Compound, Symmetry, Case, expt., Functional, Remark, Result
ScMnNiSi2, No. 119, -, -, r²SCAN, -, bulk modulus B_0 125 GPa
AgPtF5, No. 15, -, -, r2SCAN + SOC, "The undoped crystal's own electrons and holes change the coefficient by 10 μV/K or more up to 10²⁰ per cm³ at 600 K and up to 10²¹ at 900 K, and the second set's often at heavier doping and lower temperature too. Those values, of which some even have their sign reversed, hang on the gap, and on giving electrons and holes the same relaxation time. r2SCAN usually makes a gap too narrow. HSE06 gives these bands a gap of 1.82 eV; The holes are so heavy that they may hop rather than move in bands, which the calculation assumes", electrical conductivity per relaxation time σ/τ of the undoped material at 300 K 0.00026 ×10¹⁸ per Ω m s; electrical conductivity per relaxation time σ/τ of the undoped material at 600 K 0.11 ×10¹⁸ per Ω m s; electrical conductivity per relaxation time σ/τ of the undoped material at 900 K 0.93 ×10¹⁸ per Ω m s
ScHfRh4Si2, No. 38, -, -, r²SCAN, -, imaginary dielectric function ε_2 (interband only) at 3 eV 14; imaginary dielectric function ε_2 (interband only) at 5 eV 12
Sc3MgO (111), No. 221, "top layer Sc3Mg, then O and, on the other side, top layer O, then Sc3Mg", -, r²SCAN, -, avg. surface energy γ_s 1.35 J/m2; mean direction-averaged surface stress (tensile positive) -0.1 N/m
ScNi4Zn8, No. 139, -, -, r²SCAN, -, minimum Ni–Zn interatomic distance 2.44 Å; minimum Sc–Zn interatomic distance 2.82 Å
half-Heusler TiRhSb, No. 216, -, -, r²SCAN, -, hole Fröhlich mass 1.0 m₀; m_e* (Fröhlich model) 0.69 m₀
HfTe4, P4/mcc, -, -, r²SCAN, -, unscreened plasma frequency 1.7 eV; ⟨v_F²⟩^(1/2) 0.55 ×10⁶ m/s; electron–phonon coupling-weighted log-average phonon energy ħω_log 9.1 meV; root-mean-square phonon energy ħω_2 weighted by electron–phonon coupling 11 meV; EPC constant λ × second moment of the phonon energy ⟨ω²⟩ 23 meV²; energy below which phonons contribute 50% of the EPC constant λ 8.8 meV
Y2PtAu, No. 11, -, -, r²SCAN, -, imaginary dielectric function ε_2 (interband only) at 3 eV 8.4; imaginary dielectric function ε_2 (interband only) at 5 eV 6.6
Sr2Pt4BiAs3, No. 115, -, -, r²SCAN, -, "absorption cross section per particle volume (C_abs/V) for a small sphere immersed in water, 400 to 700 nm 23 μm²/μm³; absorption cross section per particle volume (C_abs/V) for a small sphere immersed in water, 700 to 1350 nm 6.9 μm²/μm³"
SrPtBr6, No. 148, -, -, PET-OMat-S (machine-learned potential), -, V/N 32.2 Å³/atom
LiAsN2, No. 122, -, -, r2SCAN+rVV10, -, bulk modulus B_0 116 GPa
Li3MgAl4, P-4m2, -, -, GGA-PBEsol, doubtful: it relaxed to a cell whose proportions differ from the given one's by over 8%, density of states within about 0.4 eV of the Fermi energy 0.357 states/eV per atom
LuCo2Ge2, No. 139, -3% uniaxial deformation along [001], -, r²SCAN, -, lowest optical phonon frequency at Γ (imaginary shown as negative) 109.2 cm⁻¹
InBiSb2S3Te3, Pm, -, -, rev-vdW-DF2, -, V/N 28.7 Å³/atom
non-crystalline B0.6N0.4 (ρ = 2.518 g/cm³), -, -, -, r2SCAN+rVV10, a learned potential made the glass, specific heat capacity in the harmonic approximation at 500 K 1.39 J/(g K); specific heat capacity in the harmonic approximation at 600 K 1.54 J/(g K)
RbMnO2 (010), No. 2, "top layer Rb, then Rb and 3 O", -, r2SCAN+U, -, outward shift δz of outer Rb atoms with respect to mid-slab -0.15 Å
Li8NbO6, No. 2, -, -, HSE, -, clamped-ion dielectric permittivity ε(∞) 3.29; refractive index (RI) 1.81; birefringence 0.022; normal-incidence reflectivity from ε_∞ 0.084; high-frequency polarizability α_∞ 13.4 Å³ per formula unit
La3BeVS7, No. 173, at T = 600 K, -, r²SCAN, -, lattice contribution to the thermal conductivity along a within one grain of size 100 nm 0.66 W/m·K; b-axis κ_ph within one 100 nm crystallite 0.66 W/m·K; lattice contribution to the thermal conductivity along c within one grain of size 100 nm 1.2 W/m·K
Au5InF8, No. 166, -, -, LDA, -, ΔH_f -1.01 eV atom⁻¹
Cs4P2Se9, No. 15, -, -, r2SCAN+rVV10, -, energy above hull (E_hull) 0.0 meV atom⁻¹; crystal binding energy relative to isolated atoms 3.14 eV atom⁻¹; density 4.17 g cm⁻³
CsEuI2Cl, No. 127, -, -, r2SCAN+rVV10, -, V_zz(Cl) 2.05 ×10²¹ V/m²; asymmetry parameter of the electric field gradient at Cl 0.00; magnitude of e²qQ/h at the Cl site 4.04 MHz; highest Cl NQR frequency 2.02 MHz
AgIn2SbTe2, No. 36, N dopant on a Te site, -, r2SCAN+rVV10 with HSE06 band edges, -, (0/−) defect level above the top of the valence band 0.07 eV; (0/−) defect level below the bottom of the conduction band 0.40 eV
Ga5N2P3, R3m, -, -, AM05, doubtful: it includes the strain energy of another functional's geometry, ΔH_f -0.27 eV atom⁻¹
ZnGa2SiAs4, No. 121, at T = 300 K, -, r²SCAN, -, cubic-to-harmonic force ratio in percent at classical thermal displacements 16; percentage contribution of four-phonon processes to the scattering of heat-carrying phonons 9; 100 × κ_C/(κ_P + κ_C) 0.00
Sc2CrRh9, No. 123, -, -, r²SCAN, -, bulk modulus B_0 214 GPa
orthorhombic BiSbSe3, -, -, -, r2SCAN+rVV10, -, density-of-states mass m_d* for holes 3.0 m₀; VB effective density of states at 300 K 1.3e+20 per cm³; valence-band separation E_v1 − E_v2 0.00 eV
stannite Cu2CdSnS4, No. 121, -1.2% uniaxial deformation along [001], -, HSE, -, V/N 21.5 Å³/atom
Ba4ZrO6, R-3c, electrons, -, r2SCAN + SOC, "The electrons are so heavy that they may hop rather than move in bands, which the calculation assumes", maximum PF/τ at 300 K 13 ×10¹⁰ W/(m K² s); maximum PF/τ at 600 K 18 ×10¹⁰ W/(m K² s); maximum PF/τ at 900 K 21 ×10¹⁰ W/(m K² s)
boron subarsenide (B6As), -, -, -, r2SCAN+rVV10, -, net spin moment 0.00 Bohr magnetons per atom
C15H18O4S, No. 2, -, -, r2SCAN+rVV10, -, 3p orbital population per S atom (occupied states) 2.8; VBM-referenced center of mass of the occupied S 3p partial DOS -4.83 eV
hexagonal V2AlC (0001)/fcc Al (111) interface, -, -, -, r2SCAN+rVV10, -, work of separation (WoS) 5.00 J/m2; shortest interatomic distance across the interface 2.69 Å; contact potential difference Φ(V2AlC) − Φ(Al) 0.91 eV
monoclinic La2Ti2O7, -, -, "static permittivity = 47 ((110) layered perovskite, at microwave frequency)", r2SCAN+D4, -, ε(0) 57.3